Calculated properties

We ran r2SCAN on the (114) surface of NdZn2Ge2 [I4/mmm] and found that its work function Φ is 3.73 eV.

We ran r2SCAN on Zn<sub>2</sub>Cu<sub>3</sub>Y<sub>2</sub> [C2/m] and found that its avg. Bader charge (Y) is 1.60 e, its avg. Bader charge (Cu) is -0.63 e and its avg. Bader charge (Zn) is -0.65 e.

We ran r²SCAN+rVV10 on the Ta (110)/AlF<sub>3</sub> (11−20) interface (remark: this method failed a lab check: a work of adhesion's change between two substrates) and found that its work of separation is 0.74 J/m2, its work of adhesion (lesser of the work of separation and twice the metal surface energy) is 0.74 J/m2 and its contact angle is 138 deg.

We ran r2SCAN on AlAgMg<sub>2</sub> [Amm2] and found that its unscreened free-electron (Drude) plasma energy is 6.60 eV, its smallest eigenvalue of the unscreened plasma frequency tensor is 5.46 eV, its lowest-energy plasmon is 11.20 eV, its negative of the ratio of the real to the imaginary part of the permittivity at 633 nm is 0.84, its solar-weighted absorptance of an optically thick sample is 23 % and its visible transmittance T<sub>vis</sub> at a film thickness of 10 nm is 15 %.

When RbLiZnO2 [P3m1] (on the lattice of KLiZnO2) is calculated with HSE06+BSE, the refractive index at 589 nm including excitonic effects is 1.984.

When FeVNb<sub>6</sub> [I4/mmm] is calculated with r2SCAN, the NN Nb–Fe separation is 2.75 Å, the NN Nb–V separation is 2.75 Å and the shortest Nb–Nb bond length is 2.80 Å.

We ran r2SCAN on Ag<sub>3</sub>YF<sub>7</sub> [Cm] and found that its magnetization M is 0.09 Bohr magnetons per atom.

When Al<sub>3</sub>AgMg<sub>3</sub>Ge<sub>2</sub> [P-62m] is calculated with r2SCAN, the g(E<sub>F</sub>) is 0.29 per eV per atom.

We ran r²SCAN+rVV10 shifted to the HSE06 gap on KNaPdCl6 [P312] and found that its RI at 589 nm (polarization ⊥ c) is 2.05 and its n<sub>c</sub>(589 nm) is 2.02.

When amorphous 53ZrO<sub>2</sub>-47TiO<sub>2</sub> (mol%) is calculated with r²SCAN+rVV10 (remark: a learned potential made the glass; this method failed its lab check; its conductivities tend to be low), the Allen–Feldman (AF) thermal conductivity at room temperature is 1.05 W/m·K and the thermal diffusivity coefficient at room temperature is 0.410 mm²/s.

We ran PET-OMat-S (machine-learned potential) on PbPd<sub>2</sub>Lu<sub>2</sub>Li<sub>2</sub>Si [R3m] and found that its incompressibility is 86 GPa.

When Pd<sub>8</sub>Fe(110) surface [I4/mmm] (11.6 Å thick) is calculated with PBEsol, the work function Φ is 5.08 eV.

We ran r²SCAN+rVV10 on Ni(111) on MgWO4(−111) (wolframite structure) (remark: this method failed a lab check: a work of adhesion's change between two substrates) and found that its work of separation is 1.09 J/m2, its work of adhesion (lesser of the work of separation and twice the metal surface energy) is 1.09 J/m2 and its contact angle is 124 deg.

When Zn<sub>5</sub>PtPd<sub>6</sub> [Immm] is calculated with r2SCAN, the average Bader volume of Pd is 16.1 Å³, the average Bader volume of Pt is 18.2 Å³ and the average Bader volume of Zn is 11.0 Å³.

We ran r²SCAN+rVV10 with HSE06 band edges on a lithium interstitial in h-BN [P6<sub>3</sub>/mmc] (growth conditions giving the lowest defect formation energy) (remark: further charges may be stable; The perfect crystal gains by a distortion that a defect or a carrier set off in another calculation, so it is probably unstable at 0 K, and these numbers are for the undistorted form) and found that its ΔE<sub>f</sub>(q = +1) with the Fermi energy at the VBM is -2.40 eV.

When CoSn<sub>2</sub> (101) on In<sub>4</sub>Sn<sub>3</sub>O<sub>12</sub> (01-1) is calculated with r²SCAN+rVV10, the d<sub>min</sub> (film–substrate) is 2.02 Å and the interfacial dipole energy is -0.75 eV.

When Cu<sub>5</sub>Sr<sub>2</sub>Ge<sub>3</sub> [Ibam] is calculated with r2SCAN, the avg. Bader charge (Sr) is 1.38 e, the avg. Bader charge (Cu) is -0.24 e and the avg. Bader charge (Ge) is -0.51 e.

When GeSiON2 [P21] is calculated with r2SCAN, the average volume per atom is 12.8 Å^3/atom.

When Cu<sub>4</sub>Pt<sub>5</sub>Mo [P4/mmm] is calculated with SevenNet-0 (machine-learned potential), the incompressibility is 212 GPa.

When SrCaCu2Si2 [P-3m1] is calculated with r2SCAN, the modulus of elasticity in shear is 31.8 GPa, the Young modulus is 82.3 GPa, the Poisson coefficient is 0.29, the density is 4.03 g/cm³, the inverse volume compressibility is 64.3 GPa and the universal anisotropy index (5G_V/G<sub>R</sub> + K<sub>V</sub>/K<sub>R</sub> − 6) is 0.29.

When Zr2IrGa2 [P4/mnc] is calculated with r2SCAN, the g(E<sub>F</sub>) is 0.16 per eV per atom.

We ran HSE06 + spin-orbit coupling on In<sub>3</sub>AsS<sub>3</sub> [Cm] and found that its undoped electrical conductivity over relaxation time at 900 K is 0.0033 ×10¹⁸ per Ω m s.

We ran HSE06 + spin-orbit coupling on conduction-band electrons in ZnCd<sub>2</sub>Te<sub>3</sub> [Cc] and found that its Seebeck coefficient S at room temperature and doping concentration 1e+18 cm⁻³ is -209 μV/K and its Seebeck coefficient S at room temperature and doping concentration 1e+19 cm⁻³ is -70 μV/K.

We ran HSE06 on Ca2Cu2PAs [P-6m2] and found that its average volume per atom is 19.4 Å^3/atom.

When Bi<sub>2</sub>Te<sub>3</sub> (0001) on Rb<sub>2</sub>Te (111) is calculated with r²SCAN+rVV10, the work of separation is 0.21 J/m2 and the d<sub>min</sub> (film–substrate) is 3.57 Å.

When MgCuF<sub>6</sub> [P312] is calculated with r2SCAN, the calculated E<sub>gap</sub> is 0.20 eV.

We ran r²SCAN+rVV10 with HSE06 band edges on substitutional lithium on the cadmium site in CdHoCsTe<sub>3</sub> [Cmcm] (remark: 4f levels left out) and found that its transition level ε(0/-1) measured from the VBM is 0.05 eV and its transition level ε(0/-1) measured down from the CBM is 2.15 eV.

When BaSi<sub>7</sub>P<sub>10</sub> [P1] is calculated with r2SCAN, the C<sub>24</sub> is -4.3 GPa, the C<sub>25</sub> is 6.6 GPa, the C<sub>26</sub> is 12.1 GPa, the C<sub>34</sub> is 3.6 GPa, the C<sub>35</sub> is 11.4 GPa and the C<sub>36</sub> is -7.4 GPa.

When LuKGe<sub>2</sub>O<sub>6</sub> [C2/c] is calculated with r2SCAN, the formation enthalpy is -2.44 eV/atom.

When AgNiZr [P4/nmm] is calculated with r2SCAN, the NN Zr–Ni separation is 2.56 Å and the shortest Ag–Ag bond length is 2.82 Å.

When ZnNa<sub>4</sub>P<sub>2</sub> [R-3m] is calculated with r²SCAN+rVV10 shifted to the HSE06 gap, the RI at 589 nm (polarization ⊥ c) is 2.42 and the n<sub>c</sub>(589 nm) is 3.20.

We ran PBEsol on AlGaCuZn [Cmme] and found that its lowest zone-center optical phonon frequency (negative if imaginary) is 57.44 1/cm, its electron-phonon interaction constant lambda is 0.510 and its average distance an electron travels between collisions at room temperature is 10.48 nm.